Si2GeO6 (#21) | SevenNet-l3i5 (machine-learned potential) | unit cell volume (Z = 2): 267.8 Å³ | volume per atom: 14.88 Å³
rhombohedral KNbO3 (R3m) | WC | unit cell volume (hexagonal axes, Z = 3): 192.8 Å³
CoNi3Li3O8 (#166) | DFT (r2SCAN) | unit cell volume (hexagonal axes, Z = 3): 391.5 Å³
ZnSiO3 (#161) | MACE-MPA-0 (machine-learned potential) | unit cell volume (hexagonal axes, Z = 6): 261.9 Å³
BaSrCu (I4mm) | DFT (LDA) | unit cell volume: 197.1 Å³ | number of formula units Z: 2
La2Co3Ru (Cm) | DFT (r2SCAN) | unit cell volume: 211.7 Å³ | number of atoms in the cell: 12
AlGa2Mn3Y3 (#189) | DFT (r2SCAN) | unit cell volume: 187.5 Å³ | number of atoms in the cell: 9 | volume per atom: 20.83 Å³
Ni2LaCaO6 (#225) | MACE-MPA-0 (machine-learned potential) | unit cell volume: 452.8 Å³ | number of atoms in the cell: 40 | volume per atom: 11.32 Å³
Au (Fm-3m) | revPBE | unit cell volume: 73.27 Å³ | number of atoms in the cell: 4 | volume per atom: 18.32 Å³
V2CP2 (#12) | HSE06+D3(BJ) | unit cell volume: 107.3 Å³ | number of atoms in the cell: 10
AgNaO (#215) | DFT-PBEsol | unit cell volume: 174.1 Å³ | number of atoms in the cell: 12
Sr2Ba2SiGe (Imma) | DFT-PBEsol | unit cell volume: 848.9 Å³ | number of formula units Z: 4 | volume per atom: 35.37 Å³
Ag6TlSe3 (#176) | DFT-PBE | unit cell volume (Z = 2): 451.4 Å³
ZrSc4P5 (#194) | DFT (r2SCAN) | unit cell volume (Z = 4): 751.6 Å³
MgHfRuRh (F-43m) | DFT-PBEsol | unit cell volume: 249.1 Å³ | number of atoms in the cell: 16 | volume per atom: 15.57 Å³
HgBe2CdSe4 (#121) | DFT-PBEsol | unit cell volume: 354.4 Å³ | number of formula units Z: 2
Li4RbCsI6 (#12) | DFT-PBEsol | unit cell volume (24 atoms): 845.9 Å³
MnFe3Co4P4 (Pm) | DFT-PBEsol | unit cell volume (12 atoms): 126.6 Å³
Cu2ZnSiO4 (C2/m) | DFT (r2SCAN) | unit cell volume (16 atoms): 165.4 Å³ | volume per atom: 10.34 Å³
HfCdO3 (#62) | DFT-PBE | unit cell volume (20 atoms): 253.0 Å³
GdFe2H6 (F-43m) | hybrid DFT (HSE06) | unit cell volume (Z = 4): 292.3 Å³ | volume per atom: 8.120 Å³
Pt8Mg (#139) | DFT (r2SCAN) | unit cell volume (Z = 2): 274.4 Å³ | volume per atom: 15.24 Å³
Cd3MgS2Se2 (#42) | r2SCAN+D3(BJ) | unit cell volume (32 atoms): 830.2 Å³
V4Se3S5 (#8) | rVV10 | unit cell volume: 452.7 Å³ | number of formula units Z: 2
Ru3Ni5Th2P (#38) | DFT-PBE | unit cell volume: 342.3 Å³ | number of formula units Z: 2
Tm8Ni3Pt21 (Fm-3m) | DFT (r2SCAN) | unit cell volume (Z = 8): 4196 Å³
L10 PdFe | EAM (force field) | unit cell volume (Z = 1): 26.73 Å³
In2GaAlSb4 (Pmm2) | SevenNet-l3i5 (machine-learned potential) | unit cell volume: 265.2 Å³ | number of formula units Z: 1 | volume per atom: 33.15 Å³
Ge2Si3 (R-3m) | r2SCAN+rVV10 | unit cell volume (hexagonal axes, 30 atoms): 628.4 Å³
NbNi3 (Pmmn) | rVV10 | unit cell volume: 101.0 Å³ | number of formula units Z: 2
NaKHI (#99) | WC | unit cell volume: 125.7 Å³ | number of formula units Z: 1 | volume per atom: 31.42 Å³
Pb3Si3N8 (#6) | DFT-PBE | unit cell volume (Z = 1): 200.1 Å³ | volume per atom: 14.29 Å³